Simulation summary

PtFe2Ni [R-3m] by HSE06 => N(E) within ~0.2 eV of E_F 0.667 states/eV per atom, spin polarization around the Fermi energy -62.86 %, maximum atom-resolved spin moment 3.461 μ_B